First-principles data

DFT-r2SCAN predicts that rhombohedral Ba₁₂IrPd₆ in R-3 has a theoretical E_gap with SO coupling of 0.00 eV. r2SCAN with HSE06 band edges gives the N-terminated diamond(100)/Fe interface (remark: this method failed its lab check) a barrier height ΦBn of 2.84 eV and a barrier height ΦBp of 2.46 eV. r2SCAN with HSE06 band edges gives the calcium vacancy in rhombohedral CaSc₂TiO₆ in R3 (at the allowed chemical potentials that minimize its formation energy) a ΔEf(q = +1) with the Fermi energy at the VBM of 1.62 eV, a ΔEf(q = -1) with the Fermi energy at the VBM of 4.20 eV and a ΔEf(q = -2) with the Fermi energy at the VBM of 5.51 eV. DFT-HSE06 predicts that orthorhombic CsRbTlBi in Imm2 has a theoretical band-gap energy of 0.13 eV.